We ran r2SCAN on orthorhombic Tl2ScIO8 (#65) and found that its electron effective mass along a is 0.25 m_e, its electron effective mass m_e* along the c direction is 0.27 m_e and its electron effective mass m_e* along the b direction is 0.38 m_e.

We ran r2SCAN on monoclinic barium silver titanium fluoride (BaAg2TiF8) (#10) and found that its electron effective mass at 22° from [10−1] is 7.7 m_e, its electron effective mass at 11° from [101] is 9.1 m_e and its electron effective mass m_e* along the b direction is 13 m_e.

We ran r2SCAN+U on hematophanite (Pb4Fe3O8Cl) and found that its in-plane electron effective mass m*_ab is 2.1 m_e and its electron effective mass m_e* along the c direction is 4.2 m_e.

When rhombohedral thallium thulium bismuth sulfide (Tl4TmBi3S8) (#166) is calculated with r2SCAN+rVV10, the in-plane electron effective mass m*_ab is 0.21 m_e and the electron effective mass m_e* along the c direction is 0.20 m_e.

We ran r2SCAN+U on monoclinic manganese zirconium fluoride (Mn2ZrF8) (#12) and found that its electron effective mass m_e* along the b direction is 12 m_e, its conduction-band effective mass along the bc-plane normal is 12 m_e and its electron effective mass m_e* along the c direction is 15 m_e.

When monoclinic Ag2ZnSnTeS3 (#8) is calculated with r2SCAN+rVV10, the electron effective mass at 8° from the a axis is 0.12 m_e, the electron effective mass m_e* along the b direction is 0.12 m_e and the electron effective mass m_e* at 8° from the (001) normal is 0.18 m_e.

When monoclinic Nd2CuGe2O8 (#8) is calculated with r2SCAN, the electron effective mass m_e* along the c direction is 7.5 m_e.

We ran r2SCAN+rVV10 on tetragonal HgGe2S4 (#87) and found that its in-plane electron effective mass m*_ab is 0.66 m_e and its electron effective mass m_e* along the c direction is 0.33 m_e.

We ran r2SCAN+rVV10 on orthorhombic strontium yttrium selenide (SrY2Se4) (#63) and found that its electron effective mass along a is 0.28 m_e, its electron effective mass m_e* along the b direction is 0.72 m_e and its electron effective mass m_e* along the c direction is 1.4 m_e.

We ran r2SCAN+U on tetragonal terbium chromate(V) (#98) and found that its in-plane electron effective mass m*_ab is 7.2 m_e and its electron effective mass m_e* along the c direction is 2.2 m_e.

We ran r2SCAN+U+rVV10 on monoclinic lithium chromium bromide (LiCrBr4) (#10) and found that its electron effective mass m_e* along the b direction is 0.94 m_e.

When triclinic barium cadmium pyrophosphate (#2) is calculated with r2SCAN, the electron eff. mass (2° off the (100) normal) is 0.41 m_e, the effective mass of electrons at an angle of 2° to the crystallographic b axis is 0.54 m_e and the out-of-plane (⊥ ab) electron effective mass m* is 0.92 m_e.

We ran r2SCAN on monoclinic zirconium disulfide (#12) and found that its electron effective mass m_e* along the b direction is 0.35 m_e, its electron effective mass at 21° from [10−1] is 1.4 m_e and its electron effective mass at 34° from [101] is 3.8 m_e.

When Cs2Li2SnCl6 (C2/m) is calculated with r2SCAN+rVV10, the electron effective mass m_e* at 6° from the (001) normal is 0.62 m_e, the electron effective mass m_e* along the b direction is 0.88 m_e and the electron effective mass at 6° from the a axis is 1.5 m_e.

When CsCdScSe3 (P21/m) is calculated with r2SCAN+rVV10, the electron effective mass m_e* along the b direction is 0.43 m_e, the electron effective mass at 7° from the a axis is 1.9 m_e and the electron effective mass m_e* at 7° from the (001) normal is 11 m_e.

We ran r2SCAN on monoclinic lithium aluminum rhodium oxide (Li2AlRhO4) (#12) and found that its electron effective mass at 4° from the c axis is 0.65 m_e, its electron effective mass m_e* along the b direction is 1.4 m_e and its electron eff. mass (4° off the (100) normal) is 23 m_e.

We ran r2SCAN on monoclinic BaZrSi2O7 (#5) and found that its electron effective mass at 16° from [101] is 2.0 m_e, its electron effective mass at 8° from [10−1] is 3.9 m_e and its electron effective mass m_e* along the b direction is 5.4 m_e.

When tetragonal cesium vanadium oxide (Cs2V5O13) (#107) is calculated with r2SCAN+U, the in-plane electron effective mass m*_ab is 1.7 m_e.

We ran r2SCAN+rVV10 on Cs2Na2NpTe4 (C2/m) and found that its electron effective mass m_e* along the b direction is 2.7 m_e, its electron eff. mass (10° off the (100) normal) is 10 m_e and its electron effective mass at 10° from the c axis is 21 m_e.

When rhombohedral In3O3(PO4) (#160) is calculated with r2SCAN, the in-plane electron effective mass m*_ab is 0.33 m_e and the electron effective mass m_e* along the c direction is 0.31 m_e.

When rhombohedral tungsten ditelluride (#160) is calculated with r2SCAN+rVV10, the in-plane electron effective mass m*_ab is 0.43 m_e and the electron effective mass m_e* along the c direction is 0.78 m_e.

We ran r2SCAN on monoclinic lanthanum palladium oxide (La4PdO7) (#12) and found that its electron effective mass m_e* along the b direction is 0.20 m_e, its electron effective mass at 5° from the a axis is 1.4 m_e and its electron effective mass m_e* at 5° from the (001) normal is 19 m_e.

We ran r2SCAN+U+rVV10 on orthorhombic FeCrO2F2 (#25) and found that its electron effective mass along a is 1.4 m_e.

We ran r2SCAN+U on K3MnO4 (I-42m) and found that its in-plane electron effective mass m*_ab is 5.0 m_e and its electron effective mass m_e* along the c direction is 11 m_e.